Computed values

Calculations on CaCuF6 (P-1, triclinic) with r2SCAN yield a convex hull distance ΔE_hull of 60 meV per atom, a cohesive energy Ec of 3.78 eV/atom and a D_calc of 3.59 g/cm3. With r2SCAN+rVV10, we obtain for KMgBr2Cl (P21/m, monoclinic) a convex hull distance ΔE_hull of 48 meV per atom, a cohesive energy Ec of 3.34 eV/atom and a D_calc of 3.06 g/cm3. Calculations on CaScInCl6 (P-31c, trigonal) with r2SCAN+rVV10 yield a convex hull distance ΔE_hull of 21 meV per atom, a cohesive energy Ec of 4.14 eV/atom and a D_calc of 2.60 g/cm3. With r2SCAN+rVV10, we obtain for WMo3Te2Se6 (P-6m2, hexagonal) a convex hull distance ΔE_hull of 44 meV per atom, a cohesive energy Ec of 4.53 eV/atom, a D_calc of 7.62 g/cm3 and an E_form (SOC) of -0.555 eV/atom.